Simulation summary

* Ba₂CuMgFe₂F₁₄ (space group C2/c, #15): hybrid DFT (HSE06) computed direct band gap 5.12 eV